Calculated properties

Task: estimate the r2SCAN result for the 151Eu Mössbauer spectrum of K-type europium pyrosilicate.
Answer: ⟨δ⟩ relative to EuF<sub>3</sub> 0.8 mm/s